formula	space group	case	theory	theoretical E<sub>g</sub> (direct) [eV]
C5H3ClN2O2	P1	at 8 GPa	r2SCAN+D3(BJ)	2.543